Calculated properties

At the self-consistent phonons (a learned potential corrected by PBEsol, on DFT's structure as the potential relaxed it when warm) level, CaNiF6 (R-3) (temperature: 300) shows a static frequency of the softest superlattice mode at 300 K from SCPH using an interatomic potential corrected to PBEsol of 30 cm^-1, a static ω_min of the cell-doubling modes (SCPH, 300 K, PBEsol-corrected potential) of 42 cm^-1, a lowest optical phonon frequency at Γ in the static limit at 300 K from SCPH with a PBEsol-corrected interatomic potential of 99 cm^-1, a degree of anharmonicity σ at 300 K from SCPH, as relaxed with a machine-learning potential corrected to PBEsol of 0.26, a lattice vibrational contribution to the free energy at 300 K within SCPH on a PBEsol-corrected potential of 20.9 meV/atom and a SCPH phonon entropy at 300 K using a machine-learned potential corrected to PBEsol of 189.6 J/(mol K).